{"compound": "AgSnTe₃", "space_group": "C2/m", "method": "r2SCAN+rVV10", "reflectivity at 450 nm [%]": 41, "reflectivity at 550 nm [%]": 42, "reflectivity at 633 nm [%]": 47, "reflectivity at 650 nm [%]": 47}
{"compound": "Sc₃CoAl₃Ge₂", "space_group": "P-62m", "method": "r2SCAN", "reflectivity at 450 nm [%]": 52, "reflectivity at 550 nm [%]": 47, "reflectivity at 633 nm [%]": 50, "reflectivity at 650 nm [%]": 51}
{"compound": "LuRh₃B₂", "space_group": "P6/mmm", "method": "r2SCAN", "reflectivity at 450 nm [%]": 48, "reflectivity at 550 nm [%]": 54, "reflectivity at 633 nm [%]": 57, "reflectivity at 650 nm [%]": 58}
{"compound": "Ca₅InGa₂", "space_group": "I4/mcm", "method": "r2SCAN", "reflectivity at 450 nm [%]": 63, "reflectivity at 550 nm [%]": 62, "reflectivity at 633 nm [%]": 57, "reflectivity at 650 nm [%]": 57}
{"compound": "CaLa₂Si₂", "space_group": "P4/mbm", "method": "r2SCAN", "reflectivity at 450 nm [%]": 47, "reflectivity at 550 nm [%]": 48, "reflectivity at 633 nm [%]": 53, "reflectivity at 650 nm [%]": 53}
{"compound": "Ba₂Mg₁₇", "space_group": "R-3m", "method": "r2SCAN", "reflectivity at 450 nm [%]": 79, "reflectivity at 550 nm [%]": 79, "reflectivity at 633 nm [%]": 79, "reflectivity at 650 nm [%]": 79}
{"compound": "CaPtGe₃", "space_group": "I4mm", "method": "r2SCAN", "reflectivity at 450 nm [%]": 52, "reflectivity at 550 nm [%]": 47, "reflectivity at 633 nm [%]": 53, "reflectivity at 650 nm [%]": 55}
{"compound": "ZrPt₂Ag", "space_group": "P4/mmm", "method": "r2SCAN", "reflectivity at 450 nm [%]": 50, "reflectivity at 550 nm [%]": 55, "reflectivity at 633 nm [%]": 48, "reflectivity at 650 nm [%]": 46}